Q: What does r²SCANh, of the electrons alone, at long wavelengths give for ordered Mg0.125Zn0.875Se (F-43m, No. 216)?
A: The birefringence is 0.000 and the refractive index is 2.404.